First-principles data

| compound | symmetry | functional | result |
|---|---|---|---|
| niobium(V) bromide | No. 2 | r2SCAN+rVV10 | ⟨V_Bader⟩(Nb) 12.3 Å3; ⟨V_Bader⟩(Br) 34.3 Å3 |
| Ca3P3N7 | No. 13 | r2SCAN meta-GGA | ⟨V_Bader⟩(Ca) 12.7 Å3; ⟨V_Bader⟩(P) 3.3 Å3; ⟨V_Bader⟩(N) 16.1 Å3 |
| ZrNp2Rb3Se6 | No. 12 | r2SCAN+rVV10 | ⟨V_Bader⟩(Rb) 28.0 Å3; ⟨V_Bader⟩(Np) 22.4 Å3; ⟨V_Bader⟩(Zr) 15.5 Å3; ⟨V_Bader⟩(Se) 36.4 Å3 |
| SnAg15Mg4 | No. 123 | r2SCAN meta-GGA | ⟨V_Bader⟩(Mg) 6.2 Å3; ⟨V_Bader⟩(Ag) 20.6 Å3; ⟨V_Bader⟩(Sn) 20.4 Å3 |
| VRb2S3 | No. 12 | r2SCAN+rVV10 | ⟨V_Bader⟩(Rb) 28.5 Å3; ⟨V_Bader⟩(V) 10.4 Å3; ⟨V_Bader⟩(S) 36.4 Å3 |
| Bi2PaRb | No. 166 | r2SCAN+rVV10 | ⟨V_Bader⟩(Rb) 31.2 Å3; ⟨V_Bader⟩(Pa) 25.3 Å3; ⟨V_Bader⟩(Bi) 49.9 Å3 |
| Fr3RbTe2O8 | P-3m1 | r2SCAN meta-GGA | ⟨V_Bader⟩(Fr) 41.3 Å3; ⟨V_Bader⟩(Rb) 25.2 Å3; ⟨V_Bader⟩(Te) 13.2 Å3; ⟨V_Bader⟩(O) 20.2 Å3 |
| Al11PdLa | No. 12 | r2SCAN meta-GGA | ⟨V_Bader⟩(La) 22.5 Å3; ⟨V_Bader⟩(Pd) 27.3 Å3; ⟨V_Bader⟩(Al) 16.1 Å3 |